Calculated properties

crystal & symmetry & theory & result & expt. \\
\hline
CaIn$_2$SnBi$_2$ & No. 26 & r2SCAN+rVV10 & energy above hull 109 meV/atom; cohesive energy 2.92 eV/atom; states at Fermi level 0.41 per eV per atom; unenhanced Sommerfeld coefficient 5.76 mJ/(mol K²); density 7.42 g/cm³; formation energy with spin-orbit coupling -0.230 eV/atom & - \\
ZrRh2Pd & P4/mmm & r²SCAN & energy above hull 43 meV/atom; cohesive energy 5.90 eV/atom; states at Fermi level 0.91 per eV per atom; unenhanced Sommerfeld coefficient 8.56 mJ/(mol K²); density 10.86 g/cm³ & - \\
Au$_3$Zn$_2$Sn$_2$ & No. 12 & r²SCAN & energy above hull 61 meV/atom; cohesive energy 2.93 eV/atom; states at Fermi level 0.32 per eV per atom; unenhanced Sommerfeld coefficient 5.25 mJ/(mol K²); density 11.16 g/cm³; formation energy with spin-orbit coupling -0.118 eV/atom & - \\
Sc$_2$Pt$_2$In$_3$Al & No. 8 & r²SCAN & energy above hull 40 meV/atom; cohesive energy 4.61 eV/atom; states at Fermi level 0.39 per eV per atom; unenhanced Sommerfeld coefficient 7.28 mJ/(mol K²); density 8.95 g/cm³; formation energy with spin-orbit coupling -0.827 eV/atom & - \\
MoZnAl2 & I-4m2 & r²SCAN & energy above hull 0.0 meV/atom; cohesive energy 3.87 eV/atom; states at Fermi level 0.06 per eV per atom; unenhanced Sommerfeld coefficient 0.52 mJ/(mol K²); density 6.17 g/cm³ & - \\
Sb & Pmma & r2SCAN+rVV10 & energy above hull 39 meV/atom; cohesive energy 2.76 eV/atom; states at Fermi level 0.33 per eV per atom; unenhanced Sommerfeld coefficient 0.78 mJ/(mol K²); density 6.78 g/cm³; formation energy with spin-orbit coupling 0.040 eV/atom & Sb (R-3m): cohesive energy = 60.8 kcal/mol (heat of atomization); Sb (amorphous, IV explosive): formation enthalpy = 0.11 eV/atom (298 K); Sb (rhombohedral, R-3m): Sommerfeld coefficient = 0.105 mJ/(mol K²); Sb (α, R-3m): density = 6.68 g/cm³ \\
AgPuO$_4$ & No. 12 & r2SCAN+U & energy above hull 138 meV/atom; states at Fermi level 0.16 per eV per atom; unenhanced Sommerfeld coefficient 2.22 mJ/(mol K²); density 8.25 g/cm³; states at Fermi level with spin-orbit coupling 0.19 per eV per atom & - \\
Ag$_5$Ga$_2$Sn & No. 71 & r²SCAN & energy above hull 82 meV/atom; cohesive energy 2.84 eV/atom; states at Fermi level 0.31 per eV per atom; unenhanced Sommerfeld coefficient 5.92 mJ/(mol K²); density 9.04 g/cm³; formation energy with spin-orbit coupling 0.071 eV/atom & - \\
Ba2Pd4AuGa3 & P-4m2 & r²SCAN & energy above hull 112 meV/atom; cohesive energy 3.91 eV/atom; states at Fermi level 0.45 per eV per atom; unenhanced Sommerfeld coefficient 10.5 mJ/(mol K²); density 8.53 g/cm³; formation energy with spin-orbit coupling -0.661 eV/atom & - \\
RbLa2Cl6 & C2/c & r2SCAN+rVV10 & energy above hull 56 meV/atom; cohesive energy 4.51 eV/atom; states at Fermi level 0.11 per eV per atom; unenhanced Sommerfeld coefficient 2.43 mJ/(mol K²); density 3.39 g/cm³ & - \\
TiVP & No. 62 & r²SCAN & energy above hull 0.0 meV/atom; cohesive energy 5.43 eV/atom; states at Fermi level 0.43 per eV per atom; unenhanced Sommerfeld coefficient 3.03 mJ/(mol K²); density 5.34 g/cm³ & - \\
Y$_3$ZrAl$_8$ & No. 160 & r²SCAN & energy above hull 17 meV/atom; cohesive energy 4.47 eV/atom; states at Fermi level 0.37 per eV per atom; unenhanced Sommerfeld coefficient 10.6 mJ/(mol K²); density 4.07 g/cm³ & - \\
V$_3$Rh$_3$Pt$_2$ & No. 71 & r²SCAN & energy above hull 84 meV/atom; cohesive energy 5.68 eV/atom; states at Fermi level 0.65 per eV per atom; unenhanced Sommerfeld coefficient 12.32 mJ/(mol K²); density 12.74 g/cm³; formation energy with spin-orbit coupling -0.464 eV/atom & - \\
SrMgAl$_3$ & No. 119 & r²SCAN & energy above hull 0.0 meV/atom; cohesive energy 3.09 eV/atom; states at Fermi level 0.27 per eV per atom; unenhanced Sommerfeld coefficient 3.15 mJ/(mol K²); density 2.72 g/cm³ & - \\
La$_6$RhIn$_2$ & No. 189 & r²SCAN & energy above hull 40 meV/atom; cohesive energy 4.27 eV/atom; states at Fermi level 1.09 per eV per atom; unenhanced Sommerfeld coefficient 23.13 mJ/(mol K²); density 6.73 g/cm³ & - \\
CrHfN$_2$ & No. 166 & r²SCAN & energy above hull 65 meV/atom; cohesive energy 6.18 eV/atom; states at Fermi level 0.22 per eV per atom; unenhanced Sommerfeld coefficient 2.04 mJ/(mol K²); density 10.52 g/cm³; formation energy with spin-orbit coupling -1.324 eV/atom & - \\